compound, symmetry, functional, molar heat capacity at constant volume at 50 K [J/(mol K)], molar heat capacity at constant volume at 100 K [J/(mol K)], molar heat capacity at constant volume at 200 K [J/(mol K)], molar heat capacity at constant volume at 298 K [J/(mol K)], molar heat capacity at constant volume at 600 K [J/(mol K)], molar heat capacity at constant volume at 1000 K [J/(mol K)]
CuGdBaSe₃, "Cmcm, No. 63", r2SCAN+rVV10, 65.4, 115.2, 139.8, 145.2, 148.2, 149.4
Cr4SnSe8, F-43m, DFT-r2SCAN, 92, 203, 283, 304, 320, 322
RuAlInO₆, "P-31c, No. 163", DFT-r2SCAN, 17.1, 54.9, 122.4, 162.9, 205.2, 216.9
BaSrTiO4, I4mm, DFT-r2SCAN, 30.1, 72.8, 123.2, 145.6, 165.9, 171.5
TiHf₂N, "Immm, No. 71", DFT-r2SCAN, 23.6, 50.8, 74.4, 85.2, 95.2, 98.0
Ca₄O₃F₂, "C2/m, No. 12", DFT-r2SCAN, 18.0, 77.4, 159.3, 189.9, 215.1, 221.4
Bi₂Ni, "C2/m, No. 12", r2SCAN+rVV10, 42.3, 62.1, 71.1, 73.2, 74.4, 74.7
RuCaF₆, "P312, No. 149", DFT-r2SCAN, 39.2, 86.4, 142.4, 166.4, 189.6, 196.0